antiperovskite SnSr3O (Pm-3m), (001) plane strained biaxially by -1% by EV93 → reflectance R at λ = 589 nm 35.40 %, refractive index at 589 nm 3.221, imaginary part of the refractive index at 589 nm 1.458, refractive index at 193 nm 0.865, imaginary part of the refractive index at 193 nm 1.395
Co5Ta3 (Cmmm) by PBEsol → reflectance R at λ = 589 nm 59.30 %, refractive index at 193 nm 1.123
ordered Hf0.5Ti1.5BiP (P3m1) by PBEsol → reflectance R at λ = 589 nm 47.81 %, refractive index at 589 nm 3.452, imaginary part of the refractive index at 589 nm 2.576, refractive index at 193 nm 1.446, imaginary part of the refractive index at 193 nm 2.331, lowest optical phonon frequency at Γ (imaginary shown as negative) 70.88 cm-1